- MgInCl3 in Pnma: r2SCAN+rVV10 total magnetic moment 0.00 μB/formula unit
- FeCo2Pd3 in Cm: r²SCAN (remark: another spin order may be lower) total magnetic moment 7.82 μB/formula unit
- PbSc2O4 in Pmmn: r2SCAN+rVV10 total magnetic moment 0.00 μB/formula unit
- Li6O(AsO4)Br in F-43m: r²SCAN total magnetic moment 0.00 μB/formula unit
- Ba3V4Ag3 in Cmcm: r²SCAN total magnetic moment 0.02 μB/formula unit
- AgAl31Sb8As24 in R3m: r2SCAN+rVV10 total magnetic moment 0.00 μB/formula unit
- stannic selenide in R-3m: HSE06+D3 total magnetic moment 0.00 μB/formula unit
- MgCrPCl in R3m: LDA (remark: another spin order may be lower) total magnetic moment 3.99 μB/formula unit
- PbMg8Hg7Zn16S32 in P-42m: r2SCANh total magnetic moment 0.00 μB/formula unit
- Li2Ga in Cmcm: r²SCAN total magnetic moment 0.00 μB/formula unit
- MgZn3O4 in P3m1: r²SCAN total magnetic moment 0.00 μB/formula unit
- TlScAlF7 in P-1: r2SCAN+rVV10 total magnetic moment 0.00 μB/formula unit
- Fe3Pt2 in P-3m1: mBEEF (remark: another spin order may be lower) total magnetic moment 10.58 μB/formula unit
- copper(II) sulphide in R-3m: r2SCAN+D4 total magnetic moment 0.00 μB/formula unit
- Ni5Pd3Ag2 in C2: HSE06 (remark: doubtful: the cell isn't fully relaxed; another spin order may be lower) total magnetic moment 5.10 μB/formula unit
- K2MnNp2Se6 in C2/m: r2SCAN+rVV10 total magnetic moment 0.00 μB/formula unit
- MgRhCo2C in P4/mmm: mBEEF (remark: other calculations of this phase find no net moment) total magnetic moment 1.20 μB/formula unit
- VCr3S6 in R-3: PBEsol (remark: not the ground state) total magnetic moment 9.65 μB/formula unit
- CrNiAs in P-62m: r²SCAN total magnetic moment 3.2 μB/formula unit
- K3Ag3P2 in R-3m: r²SCAN total magnetic moment 0.00 μB/formula unit
- lacunar spinel V4GeSe8: PBEsol (remark: another spin order may be lower) total magnetic moment 4.15 μB/formula unit
- LuYCr2O8 in I-4m2: r2SCAN+U (remark: the magnetic order is undecided) total magnetic moment 2.00 μB/formula unit
- TiBiAl2O6 in R3: revPBE (remark: another spin order may be lower) total magnetic moment 1.00 μB/formula unit
- RuGe in Pm-3m: r²SCAN total magnetic moment 0.00 μB/formula unit